1. ScAsS (Pnma): r2SCAN+rVV10 bulk elastic modulus 99 GPa
2. BiCs3 (Fm-3m): r2SCAN+rVV10 bulk elastic modulus 12 GPa
3. VZr3HfN5 (I4mm): MACE-MPA-0 (machine-learned potential) (remark: not the ground state) bulk elastic modulus 250 GPa
4. Ir5Cr2V (Immm): r2SCAN meta-GGA bulk elastic modulus 289 GPa
5. MnB (I41/amd): r2SCAN meta-GGA bulk elastic modulus 250 GPa
6. Ta2AlC MAX phase (P63/mmc): BLYP bulk elastic modulus 178 GPa [observed: bulk modulus = 251 GPa (MAX phase)]
7. half-Heusler BiPdLa: r2SCAN meta-GGA bulk elastic modulus 76 GPa
8. Ta3Mo5 (Im-3m): GGA-PBEsol bulk elastic modulus 256 GPa
9. Cu2ScLaO4 (P-3m1): SevenNet-l3i5+D3(BJ) (machine-learned potential) bulk elastic modulus 107 GPa
10. Ag6TeF12 (R-3): r2SCAN meta-GGA bulk elastic modulus 58 GPa
11. C7H2AgI3O2 (P21/c): r2SCAN+rVV10 bulk elastic modulus 16 GPa
12. VIrGe (F-43m): r2SCAN meta-GGA bulk elastic modulus 205 GPa